Computed values

Q: What does DFT-r2SCAN give for PrBi2O4I (space group P4/mmm) (at 600 K)?
A: The median phonon mean free path for heat conduction is 6.2 nm, the median velocity of the phonons responsible for heat conduction is 2.0 km s⁻¹ and the τ_median of heat-conducting phonons is 4.0 ps.

Q: What does r2SCAN+D3(BJ) give for Ge2STeSe2 (space group #8)?
A: The average distance from the Ge site to its 4 nearest neighbors is 2.391 angstrom.

Q: What does r2SCAN+rVV10 give for C4H4TlI3N2 (space group P-1) (remark: doubtful)?
A: The hole conductivity effective mass (directional harmonic mean) is 2.872 m0.

Task: estimate the DFT-r2SCAN result for B3PAsSb (space group #156).
Answer: electron effective mass m* 0.32 m0

Q: What does DFT-r2SCAN give for ScPd6Zn5 (space group Cmmm)?
A: The 450 nm reflectance is 50 %, the 550 nm reflectance is 51 %, the 633 nm reflectance is 56 % and the 650 nm reflectance is 58 %.

Task: estimate the HSE12s result for SrNiSi (space group P4/nmm).
Answer: wavenumber of the lowest-lying optical phonon at the Brillouin zone centre (negative if imaginary) 58.82 1/cm

Task: estimate the r2SCAN + SOC result for electrons in HfCu2P2 (space group P-3m1) (remark: The undoped crystal's own electrons and holes change the coefficient by 10 μV/K or more up to 10²¹ per cm³ at 300 K, up to 10²¹ at 600 K and up to 10²¹ at 900 K, and the second set's often at heavier doping and lower temperature too. Those values hang on the overlap, and on giving electrons and holes the same relaxation time. r2SCAN can close a real gap).
Answer: S at carrier concentration 1e+18 cm⁻³ and T = 900 K -4 uV/K, S at carrier concentration 1e+19 cm⁻³ and T = 900 K -4 uV/K, S at carrier concentration 1e+20 cm⁻³ and T = 900 K -5 uV/K and S at carrier concentration 1e+21 cm⁻³ and T = 900 K -15 uV/K

Q: What does rev-vdW-DF2 give for CrPTe3 (space group C2/m)?
A: The a is 6.862 angstrom, the lattice constant b is 11.73 angstrom, the cell length c is 7.084 angstrom, the D_calc is 5.736 g/cc, the mean nearest-neighbour (NN) spacing is 2.570 angstrom and the conventional unit-cell parameter β is 108.9 degrees.

Q: What does r2SCAN+rVV10 give for Ca2AsBr (space group #15)?
A: The electron effective mass along [010] is 0.44 m0, the electron effective mass m_e* at 12° from c is 0.45 m0 and the m_e* (12° from a*) is 0.47 m0.

Q: What does DFT-HSE06 give for Cu on Y's site in Y3Cu3Sb4 (space group I-43d) (remark: further charges may be stable)?
A: The (0/−) level relative to the valence band maximum is 0.01 eV, the (0/−) level's depth below the conduction band minimum is 0.61 eV, the (−/2−) level relative to the valence band maximum is 0.05 eV and the (−/2−) level's depth below the conduction band minimum is 0.57 eV.

Q: What does DFT-r2SCAN give for GaLaOS2 (space group #29)?
A: The energy above hull (E_hull) is 0.0 meV atom⁻¹, the atomisation energy per atom is 5.27 eV per atom and the D_calc is 4.75 g/cc.

Task: estimate the r2SCAN+rVV10 result for amorphous Sn57In22Zn11Ga10 oxide (remark: a learned potential made the glass).
Answer: material density 6.55 g/cc